{"compound": "Sm₂SCl₄", "space_group": "C2/c, No. 15", "method": "r2SCAN", "remark": "4f moments left out", "magnetization M [μB per atom]": 0.0}
{"compound": "BeAl2O4", "space_group": "Fd-3m", "system": "compare: structure", "method": "RPBE against the same structure", "RPBE energy relative to the lower-energy structure reported for its trial [meV atom⁻¹]": 53}